Within r2SCAN shifted to the HSE06 gap, CaAg2MgCl6 (space group R3, #146) is found to have a lowest photon energy with direct absorption coefficient α_dir ≥ 1 μm⁻¹ of 5.14 eV, a theoretical absorption threshold measured from the band-gap energy of 0.71 eV, a lowest photon energy with direct absorption coefficient α_dir ≥ 10 μm⁻¹ of 5.96 eV, an optical absorption coefficient for vertical transitions at a wavelength of 589 nm of 0.00 per μm and an ideal solar conversion efficiency of a 0.5 micron thick PV cell without phonon-assisted absorption of 0.0 %. amorphous Si95Al5 oxynitride with 37% N was studied in r2SCAN+rVV10 (remark: a learned potential made the glass), where its mean Born effective charge (BEC) on aluminum atoms equals 2.66 e, its mean Born effective charge (BEC) on nitrogen atoms equals -2.08 e, its mean Born effective charge (BEC) on oxygen atoms equals -1.76 e and its mean Born effective charge (BEC) on silicon atoms equals 3.15 e.